Calculated properties

At the Boltzmann equation in PET-MAD, on a structure that the potential relaxed and DFT didn't level, Li₂Rh₂Ta₂O₉ (space group P3̄c1) (temperature: 300) shows a mean lattice thermal conductivity at 300 K by the Boltzmann equation in a learned potential of 3.67 W/(m K), a mean lattice thermal conductivity with one isotope of each element at 300 K by the Boltzmann equation in a learned potential of 3.71 W/(m K), a mean width of the phonons, as a share of their frequency, at 300 K by the Boltzmann equation in a learned potential of 5.51 %, a share of the lattice thermal conductivity that is tunnelling between modes at 300 K by the Boltzmann equation in a learned potential of 16.33 %, a share of the heat-carrying phonons' scattering that is by four-phonon collisions at 300 K by the Boltzmann equation in a learned potential of 7.4 % and a free path beyond which half of the heat is carried at 300 K by the Boltzmann equation in a learned potential of 52.4 nm.

At the Boltzmann equation in PET-MAD, on a structure that the potential relaxed and DFT didn't level, FeAs₂ (space group Pnnm) (temperature: 300, grain: 50) shows a mean lattice thermal conductivity at 300 K by the Boltzmann equation in a learned potential of 35.54 W/(m K), a lattice thermal conductivity in its best direction at 300 K by the Boltzmann equation in a learned potential of 39.31 W/(m K), a lattice thermal conductivity in its worst direction at 300 K by the Boltzmann equation in a learned potential of 32.02 W/(m K), a ratio of the best direction's lattice thermal conductivity to the worst's at 300 K by the Boltzmann equation in a learned potential of 1.23, a mean lattice thermal conductivity with one isotope of each element at 300 K by the Boltzmann equation in a learned potential of 35.75 W/(m K) and a mean width of the phonons, as a share of their frequency, at 300 K by the Boltzmann equation in a learned potential of 0.32 %.

At the Boltzmann equation in PET-MAD, on a structure that the potential relaxed and DFT didn't level, Rb₂KInBi₂ (space group Ibam) (temperature: 300) shows a mean lattice thermal conductivity at 300 K by the Boltzmann equation in a learned potential of 0.53 W/(m K), a lattice thermal conductivity in its best direction at 300 K by the Boltzmann equation in a learned potential of 0.75 W/(m K), a lattice thermal conductivity in its worst direction at 300 K by the Boltzmann equation in a learned potential of 0.36 W/(m K), a ratio of the best direction's lattice thermal conductivity to the worst's at 300 K by the Boltzmann equation in a learned potential of 2.07, a mean lattice thermal conductivity with one isotope of each element at 300 K by the Boltzmann equation in a learned potential of 0.53 W/(m K) and a mean width of the phonons, as a share of their frequency, at 300 K by the Boltzmann equation in a learned potential of 3.20 %.

At the Boltzmann equation in PET-MAD, on a structure that the potential relaxed and DFT didn't level, CsScBr₄ (space group P2₁/c) (temperature: 300) shows a mean lattice thermal conductivity at 300 K by the Boltzmann equation in a learned potential of 0.28 W/(m K), a lattice thermal conductivity in its best direction at 300 K by the Boltzmann equation in a learned potential of 0.44 W/(m K), a lattice thermal conductivity in its worst direction at 300 K by the Boltzmann equation in a learned potential of 0.15 W/(m K), a ratio of the best direction's lattice thermal conductivity to the worst's at 300 K by the Boltzmann equation in a learned potential of 3.00, a mean lattice thermal conductivity with one isotope of each element at 300 K by the Boltzmann equation in a learned potential of 0.28 W/(m K) and a mean width of the phonons, as a share of their frequency, at 300 K by the Boltzmann equation in a learned potential of 6.74 %.

According to Boltzmann equation in PET-MAD, on a structure that the potential relaxed and DFT didn't, CsK₆NaPb₂Ge₆ (space group Pa3̄) (temperature: 300) has a mean lattice thermal conductivity at 300 K by the Boltzmann equation in a learned potential of 0.22 W/(m K), a lattice thermal conductivity in its best direction at 300 K by the Boltzmann equation in a learned potential of 0.22 W/(m K), a lattice thermal conductivity in its worst direction at 300 K by the Boltzmann equation in a learned potential of 0.22 W/(m K), a ratio of the best direction's lattice thermal conductivity to the worst's at 300 K by the Boltzmann equation in a learned potential of 1.00, a mean lattice thermal conductivity with one isotope of each element at 300 K by the Boltzmann equation in a learned potential of 0.22 W/(m K) and a mean width of the phonons, as a share of their frequency, at 300 K by the Boltzmann equation in a learned potential of 5.88 %.

At the Boltzmann equation in PET-MAD, on a structure that the potential relaxed and DFT didn't level, Ga₃AsS₃ (space group Cm) (temperature: 300) shows a mean lattice thermal conductivity at 300 K by the Boltzmann equation in a learned potential of 12.32 W/(m K), a lattice thermal conductivity in its best direction at 300 K by the Boltzmann equation in a learned potential of 16.28 W/(m K), a lattice thermal conductivity in its worst direction at 300 K by the Boltzmann equation in a learned potential of 7.66 W/(m K), a ratio of the best direction's lattice thermal conductivity to the worst's at 300 K by the Boltzmann equation in a learned potential of 2.13, a mean lattice thermal conductivity with one isotope of each element at 300 K by the Boltzmann equation in a learned potential of 12.51 W/(m K) and a mean width of the phonons, as a share of their frequency, at 300 K by the Boltzmann equation in a learned potential of 0.86 %.

According to Boltzmann equation in PET-MAD, on a structure that the potential relaxed and DFT didn't, LaAlTeO₆ (space group P312) (temperature: 300) has a mean lattice thermal conductivity at 300 K by the Boltzmann equation in a learned potential of 8.42 W/(m K), a lattice thermal conductivity in its best direction at 300 K by the Boltzmann equation in a learned potential of 8.63 W/(m K), a lattice thermal conductivity in its worst direction at 300 K by the Boltzmann equation in a learned potential of 8.00 W/(m K), a ratio of the best direction's lattice thermal conductivity to the worst's at 300 K by the Boltzmann equation in a learned potential of 1.08, a mean lattice thermal conductivity with one isotope of each element at 300 K by the Boltzmann equation in a learned potential of 8.47 W/(m K) and a mean width of the phonons, as a share of their frequency, at 300 K by the Boltzmann equation in a learned potential of 1.14 %.

According to Boltzmann equation in PET-MAD, on a structure that the potential relaxed and DFT didn't, CuCd2GaTe4 (space group I-42m) (temperature: 300) has a mean lattice thermal conductivity at 300 K by the Boltzmann equation in a learned potential of 4.87 W/(m K), a lattice thermal conductivity in its best direction at 300 K by the Boltzmann equation in a learned potential of 5.03 W/(m K), a lattice thermal conductivity in its worst direction at 300 K by the Boltzmann equation in a learned potential of 4.55 W/(m K), a ratio of the best direction's lattice thermal conductivity to the worst's at 300 K by the Boltzmann equation in a learned potential of 1.10, a mean lattice thermal conductivity with one isotope of each element at 300 K by the Boltzmann equation in a learned potential of 4.94 W/(m K) and a mean width of the phonons, as a share of their frequency, at 300 K by the Boltzmann equation in a learned potential of 1.58 %.

At the Boltzmann equation in PET-OMat, on a structure that the potential relaxed and DFT didn't level, SrFeSiP₃O₁₂ (space group R3c) (temperature: 300) shows a mean lattice thermal conductivity at 300 K by the Boltzmann equation in a learned potential of 1.35 W/(m K) and a mean width of the phonons, as a share of their frequency, at 300 K by the Boltzmann equation in a learned potential of 5.50 %.

At the Boltzmann equation in PET-MAD, on a structure that the potential relaxed and DFT didn't level, AgCuInGaTe₄ (space group I4̄) (temperature: 300) shows a mean lattice thermal conductivity at 300 K by the Boltzmann equation in a learned potential of 3.52 W/(m K), a lattice thermal conductivity in its best direction at 300 K by the Boltzmann equation in a learned potential of 3.61 W/(m K), a lattice thermal conductivity in its worst direction at 300 K by the Boltzmann equation in a learned potential of 3.35 W/(m K), a ratio of the best direction's lattice thermal conductivity to the worst's at 300 K by the Boltzmann equation in a learned potential of 1.08, a mean lattice thermal conductivity with one isotope of each element at 300 K by the Boltzmann equation in a learned potential of 3.55 W/(m K) and a mean width of the phonons, as a share of their frequency, at 300 K by the Boltzmann equation in a learned potential of 2.10 %.

At the Boltzmann equation in PET-MAD, on a structure that the potential relaxed and DFT didn't level, CdGe₈Se₂ (space group P3̄m1) (temperature: 300) (remark: without scattering by electrons) shows a mean lattice thermal conductivity at 300 K by the Boltzmann equation in a learned potential of 6.28 W/(m K), a lattice thermal conductivity in its best direction at 300 K by the Boltzmann equation in a learned potential of 7.52 W/(m K), a lattice thermal conductivity in its worst direction at 300 K by the Boltzmann equation in a learned potential of 3.80 W/(m K), a ratio of the best direction's lattice thermal conductivity to the worst's at 300 K by the Boltzmann equation in a learned potential of 1.98, a mean lattice thermal conductivity with one isotope of each element at 300 K by the Boltzmann equation in a learned potential of 6.64 W/(m K) and a lattice thermal conductivity along a at 300 K by the Boltzmann equation in a learned potential of 7.52 W/(m K).

At the Boltzmann equation in PET-MAD, on a structure that the potential relaxed and DFT didn't level, BaBi₂O₆ (space group P3̄1m) (temperature: 300) shows a mean lattice thermal conductivity at 300 K by the Boltzmann equation in a learned potential of 4.30 W/(m K), a lattice thermal conductivity in its best direction at 300 K by the Boltzmann equation in a learned potential of 5.18 W/(m K), a lattice thermal conductivity in its worst direction at 300 K by the Boltzmann equation in a learned potential of 2.54 W/(m K), a ratio of the best direction's lattice thermal conductivity to the worst's at 300 K by the Boltzmann equation in a learned potential of 2.04, a mean lattice thermal conductivity with one isotope of each element at 300 K by the Boltzmann equation in a learned potential of 4.31 W/(m K) and a mean width of the phonons, as a share of their frequency, at 300 K by the Boltzmann equation in a learned potential of 1.30 %.